First-principles data

InGa14Bi (Amm2) | r²SCAN | energy above hull 137 meV/atom | cohesive energy 2.65 eV/atom | states at Fermi level 0.40 per eV per atom | unenhanced Sommerfeld coefficient 15.2 mJ/(mol K²) | density 6.67 g/cm³ | formation energy with spin-orbit coupling 0.130 eV/atom
Sc2HfPt2 (P4/mbm) | r²SCAN | energy above hull 117 meV/atom | cohesive energy 6.17 eV/atom | states at Fermi level 0.87 per eV per atom | unenhanced Sommerfeld coefficient 10.30 mJ/(mol K²) | density 11.19 g/cm³ | formation energy with spin-orbit coupling -1.003 eV/atom
Sr2LaCu9 (R-3m) | r²SCAN | energy above hull 79 meV/atom | cohesive energy 3.57 eV/atom | states at Fermi level 0.54 per eV per atom | unenhanced Sommerfeld coefficient 15.4 mJ/(mol K²) | density 7.12 g/cm³
BaYPd10 (Pmmm) | r²SCAN | energy above hull 36 meV/atom | cohesive energy 4.37 eV/atom | states at Fermi level 0.93 per eV per atom | unenhanced Sommerfeld coefficient 26.3 mJ/(mol K²) | density 9.63 g/cm³
SrAuGa3 (Cmcm) | r²SCAN | energy above hull 0.0 meV/atom | cohesive energy 3.34 eV/atom | states at Fermi level 0.32 per eV per atom | unenhanced Sommerfeld coefficient 3.80 mJ/(mol K²) | density 7.79 g/cm³ | formation energy with spin-orbit coupling -0.605 eV/atom
Ba2InZrS5 (Cmc21) | r²SCAN+rVV10 | energy above hull 87 meV/atom | cohesive energy 4.99 eV/atom | states at Fermi level 0.16 per eV per atom | unenhanced Sommerfeld coefficient 3.51 mJ/(mol K²) | density 4.63 g/cm³
PrRuSi (P4/nmm) | r²SCAN | energy above hull 0.0 meV/atom | states at Fermi level 0.65 per eV per atom | unenhanced Sommerfeld coefficient 4.59 mJ/(mol K²) | density 7.11 g/cm³
Ti3N (R-3c) | PBEsol+DMFT | electronic heat capacity coefficient γ 9.744 mJ/(mol K²)
La2Zn6Ge3 (P-62m) | r²SCAN | vibrational entropy (50 K) 52 J/(mol K) | vibrational entropy (100 K) 158 J/(mol K) | vibrational entropy (200 K) 317 J/(mol K) | vibrational entropy (298 K) 420 J/(mol K) | vibrational entropy (600 K) 608 J/(mol K) | vibrational entropy (1000 K) 747 J/(mol K)
Ti3TaIn2C2 (P3m1) | r²SCAN | energy above hull 2 meV/atom | cohesive energy 5.99 eV/atom | states at Fermi level 0.34 per eV per atom | unenhanced Sommerfeld coefficient 6.40 mJ/(mol K²) | density 7.96 g/cm³ | formation energy with spin-orbit coupling -0.736 eV/atom
Hf3Ti2Ir3 (P6_3/mcm) | r²SCAN | energy above hull 0.0 meV/atom | cohesive energy 7.13 eV/atom | states at Fermi level 0.91 per eV per atom | unenhanced Sommerfeld coefficient 17.20 mJ/(mol K²) | density 14.36 g/cm³ | formation energy with spin-orbit coupling -0.914 eV/atom
TiPd (P4/mmm) | PBEsol+DMFT | electronic heat capacity coefficient γ 9.208 mJ/(mol K²)